Computed values

[r2SCAN meta-GGA] TaTiCN [R3m, No. 160]: unit cell volume (hexagonal axes) = 124.8 Å³, number of formula units Z = 3, volume per atom = 10.40 Å³